First-principles data

According to r2SCAN+rVV10, the triclinic Ag5AsSe4(01-1) surface in P1 (top layer Ag, then Se and, on the other side, top layer Se, then As) has an average surface energy of the two slab faces of 0.56 J/m² and an isotropic part of the mean tensile surface stress of -0.2 N/m.
At the DFT (r2SCAN) level, the monoclinic O5SrTi2(001) surface in C2 (top layer half a plane of Sr, then O) shows an average surface energy of the two slab faces of 0.82 J/m² and an isotropic part of the mean tensile surface stress of 1.5 N/m.
At the DFT (r2SCAN) level, the cubic CLu3Sn(100) surface in Pm-3m (top layer LuSn, then Lu2C and, on the other side, top layer Lu2C, then LuSn) shows an average surface energy of the two slab faces of 1.17 J/m² and an isotropic part of the mean tensile surface stress of 1.8 N/m.
At the DFT (r2SCAN) level, the (111) surface of ScRuPdGa in F-43m (ending in Pd over Ga and, on the other side, ending in Sc over Ru) shows an average surface energy of the two slab faces of 1.93 J/m² and an isotropic part of the mean tensile surface stress of 2.8 N/m.